DFT results

LaZrNi2As2 in P-3m1 by DFT-r2SCAN → mean imaginary part of the interband dielectric function from 800 to 2500 nm 18
La5PdTe4 in No. 139 by r2SCAN+rVV10 → mean imaginary part of the interband dielectric function from 800 to 2500 nm 17
PdAlTe2 in No. 160 by r2SCAN+rVV10 → mean imaginary part of the interband dielectric function from 800 to 2500 nm 16
Sr3Pd4Ge2 in No. 12 by DFT-r2SCAN → mean imaginary part of the interband dielectric function from 800 to 2500 nm 24
EuCuGa3 in No. 107 by DFT-r2SCAN → mean imaginary part of the interband dielectric function from 800 to 2500 nm 44
Ti2Ni3Al in No. 65 by DFT-r2SCAN → mean imaginary part of the interband dielectric function from 800 to 2500 nm 32
CaMnBi2 in No. 129 by r2SCAN+rVV10 → mean imaginary part of the interband dielectric function from 800 to 2500 nm 7.0
V2H in I41/amd by DFT-r2SCAN → mean imaginary part of the interband dielectric function from 800 to 2500 nm 29
Fe5Zn2Ga in No. 139 by DFT-r2SCAN → mean imaginary part of the interband dielectric function from 800 to 2500 nm 51
Dy2Au2Sn in P42/mnm by DFT-r2SCAN → mean imaginary part of the interband dielectric function from 800 to 2500 nm 40
YCoGa3Ge in I4mm by DFT-r2SCAN → mean imaginary part of the interband dielectric function from 800 to 2500 nm 36
Y3ThRu4 in No. 166 by DFT-r2SCAN → mean imaginary part of the interband dielectric function from 800 to 2500 nm 46
Pd6CuSb2 in No. 12 by DFT-r2SCAN → mean imaginary part of the interband dielectric function from 800 to 2500 nm 34
CaRhAlSi2 in I-4m2 by DFT-r2SCAN → mean imaginary part of the interband dielectric function from 800 to 2500 nm 22
LaY2Zn4Si4 in No. 71 by DFT-r2SCAN → mean imaginary part of the interband dielectric function from 800 to 2500 nm 24
Sc2ZnC in No. 194 by DFT-r2SCAN → mean imaginary part of the interband dielectric function from 800 to 2500 nm 31
YNbGe in No. 129 by DFT-r2SCAN → mean imaginary part of the interband dielectric function from 800 to 2500 nm 16
La2PdSi2 in No. 12 by DFT-r2SCAN → mean imaginary part of the interband dielectric function from 800 to 2500 nm 25
Y3MgIn3Te8 in R-3m by r2SCAN+rVV10 → mean imaginary part of the interband dielectric function from 800 to 2500 nm 4.1
La4BiNSe2 in No. 63 by r2SCAN+rVV10 → mean imaginary part of the interband dielectric function from 800 to 2500 nm 10
ZrRu2IrB in P4/mmm by DFT-r2SCAN → mean imaginary part of the interband dielectric function from 800 to 2500 nm 17
Zr3Pt5 in No. 123 by DFT-r2SCAN → mean imaginary part of the interband dielectric function from 800 to 2500 nm 23
MoCr2MnAl2 in No. 99 by DFT-r2SCAN → mean imaginary part of the interband dielectric function from 800 to 2500 nm 24
LaAu2Al4Si in No. 129 by DFT-r2SCAN → mean imaginary part of the interband dielectric function from 800 to 2500 nm 30